Computed values

[r2SCAN+rVV10] rock-salt YP [Fm-3m]: volume of the conventional unit cell (Z = 4) = 182.0 Å³
[GGA-PBE] rock-salt magnesium sulfide: cell volume (Z = 4) = 142.6 Å³
[SevenNet-l3i5 (machine-learned potential)] Ru2CoAl3 [P-3m1]: unit cell volume (Z = 1) = 77.57 Å³
[rev-vdW-DF2] rock-salt lanthanum antimonide [Fm-3m]: unit cell volume = 275.4 Å³, number of atoms in the cell = 8, volume per atom = 34.42 Å³
[r2SCAN+rVV10] hexagonal bismuth manganite (BiMnO3) [P63cm]: cell volume (Z = 6) = 397.5 Å³
[RPBE] rhombohedral InGaMgO4 [R3m]: cell volume (hexagonal axes) = 263.3 Å³, number of atoms in the cell = 21, volume per atom = 12.54 Å³
[MACE-MPA-0 (machine-learned potential)] hexagonal YHgPb [P63mc] (remark: doubtful: it relaxed to a cell whose proportions differ from the given one's by over 8%): volume of the unit cell (6 atoms) = 167.8 Å³, volume per atom = 27.96 Å³
[GGA-PBEsol] trigonal GaAlN2 [P3m1]: conventional cell volume (12 atoms) = 131.2 Å³, volume per atom = 10.93 Å³
[GGA-PBE] sphalerite-type copper(I) fluoride: cell volume (8 atoms) = 116.2 Å³
[r2SCAN+D3(BJ)] alpha-silver(II) fluoride [Pbca]: cell volume (12 atoms) = 163.4 Å³
[r2SCAN+rVV10] monoclinic Y3InTe2 [C2/m]: unit cell volume = 707.3 Å³, number of formula units Z = 4
[r2SCAN+rVV10] monoclinic KGaTe2 [C2/c]: cell volume V (64 atoms) = 2245 Å³, volume per atom = 35.08 Å³
[GGA-PBEsol] monoclinic Sb3AlN3As [Pm]: conventional cell volume = 145.4 Å³, number of formula units Z = 1
[HSE06 hybrid DFT] Bi2O2S [Pnnm]: unit-cell volume = 178.8 Å³, number of formula units Z = 2
[r2SCAN+rVV10] orthorhombic Tl5Tm2Bi3Te10 [Cmcm]: volume of the conventional unit cell (80 atoms) = 2784 Å³
[r2SCAN meta-GGA] tetragonal silver bismuth telluride (AgBiTe2) [I-42d]: volume of the conventional unit cell (Z = 4) = 613.6 Å³